DFT results

Ca6Se5S (C2/m), holes by r2SCAN + SOC -> Seebeck coefficient at 600 K (doping 1e+18 per cm³) 585 μV/K, Seebeck coefficient at 600 K (doping 1e+19 per cm³) 387 μV/K, Seebeck coefficient at 600 K (doping 1e+20 per cm³) 200 μV/K, Seebeck coefficient at 600 K (doping 1e+21 per cm³) 74 μV/K
CaHfNi4Si4 (P4/mmm, #123) by r2SCAN meta-GGA -> states at the Fermi level 0.51 per eV per atom
Zn2BiSbO6 (R-3, #148) by GGA-PBEsol -> lowest optical phonon at the zone centre (negative if imaginary) 31.86 cm⁻¹, mean electronic relative permittivity 5.224, long-wavelength refractive index (mean over directions) 2.286, birefringence (extraordinary less ordinary index) 0.107
GeTe2F12 (Pnnm, #58) by r2SCAN+rVV10 -> volume 15.4 Å³ per atom
Cd3PtO2(BO3)2 (C2/m, #12) by r2SCAN meta-GGA -> mean Bader basin volume (Cd) 14.1 Å³, mean Bader basin volume (Pt) 13.2 Å³, mean Bader basin volume (B) 1.6 Å³, mean Bader basin volume (O) 13.0 Å³
Ni3Al (P63/mmc) by r2SCAN meta-GGA -> absorption of a small sphere in water (400 to 700 nm) 18 μm²/μm³, absorption of a small sphere in water (700 to 1350 nm) 3.2 μm²/μm³
RhIr (C2/m, #12) by r2SCAN meta-GGA -> nearest neighbours (Ir–Ir) 2.67 Å, nearest neighbours (Rh–Rh) 2.68 Å
Ag4Pt2GaGe (P-6m2) by GGA-PBEsol -> volume 17.1 Å³ per atom
Hf2Zn3Al3 (Pmmm, #47) by PET-MAD-S 1.6 (machine-learned potential) -> bulk modulus 99 GPa
Ti2VMo3 (Cmmm, #65) by r2SCAN meta-GGA -> mean Bader basin volume (Ti) 10.3 Å³, mean Bader basin volume (V) 11.1 Å³, mean Bader basin volume (Mo) 19.8 Å³
Ca5Si2N6 (C2/m), O on N's site, site 8j at 0.24 0.15 0.86, in the growth that favours it most by r2SCAN with HSE06 band edges -> formation energy with Fermi level in mid gap 0.60 eV
Sc2SnC (R-3m, #166) by r2SCAN meta-GGA -> mean Bader basin volume (Sc) 10.9 Å³, mean Bader basin volume (Sn) 33.1 Å³, mean Bader basin volume (C) 18.2 Å³
ScRuSi (Pnma, #62) by r2SCAN meta-GGA -> mean Bader basin volume (Sc) 10.7 Å³, mean Bader basin volume (Ru) 21.3 Å³, mean Bader basin volume (Si) 15.8 Å³
Be2SnGeP4 (I-4, #82) by HSE06 hybrid DFT -> electronic permittivity 9.26, refractive index 3.04, birefringence 0.041, reflectance below the gap 0.255, electronic polarisability 26.2 Å³ per formula unit
CaAg2HgBr6 (R3, #146) by r2SCAN+rVV10 -> volume 28.4 Å³ per atom
BaSrW2O8 (I-4, #82) by PET-OMAD-S (machine-learned potential) -> volume 15.5 Å³ per atom